DFT results

At the r2SCAN level, ErPdSb (F-43m) (remark: 4f levels left out) shows an energy above hull (E_hull) of 0.0 meV atom⁻¹, a density of 9.49 g/cm3 and a SOC-corrected formation energy of -1.246 eV atom⁻¹.